DFT results

crystal  symmetry  case  measured  theory  remark  result
Lu2Si2O7 (lutetium pyrosilicate)  No. 12  -  Lu2Si2O7 (C2/m): refractive index = 1.74 (Ce-doped)  HSE06+BSE  doubtful  binding energy of the lowest direct exciton 1.013 eV; energy of the lowest bright exciton 5.494 eV; refractive index at 589 nm with excitons 1.844
palmierite-type Ba3Nb2O8  R-3m  -3% biaxial strain in the (10-10) plane  -  HSE06+BSE  -  binding energy of the lowest direct exciton 1.209 eV; energy of the lowest bright exciton 5.207 eV; refractive index at 589 nm with excitons 2.001
PNO  P32  -  -  HSE06+BSE  -  binding energy of the lowest direct exciton 1.444 eV; energy of the lowest bright exciton 6.086 eV; refractive index at 589 nm with excitons 1.844
NbVO5  No. 129  on the lattice of NbPO5  -  HSE06+BSE  -  binding energy of the lowest direct exciton 0.515 eV; refractive index at 589 nm with excitons 2.384
wurtzite BeS  P63mc  +1% biaxial strain in the (0001) plane  -  HSE06+BSE  doubtful: the reference from which the result counts may be unsound  binding energy of the lowest direct exciton 0.315 eV
GaMoO4F  No. 129  -  -  G0W0+BSE  -  binding energy of the lowest direct exciton 1.639 eV; energy of the lowest bright exciton 4.891 eV; refractive index at 589 nm with excitons 1.836
ZrMoWO8  No. 8  +0.75% uniaxial strain along [010]  -  G0W0+BSE  -  binding energy of the lowest direct exciton 0.870 eV; refractive index at 589 nm with excitons 2.036
SiH3Br  Cmc21  at 1 GPa  -  evGW+BSE  -  binding energy of the lowest direct exciton 1.296 eV; energy of the lowest bright exciton 7.183 eV; refractive index at 589 nm with excitons 1.719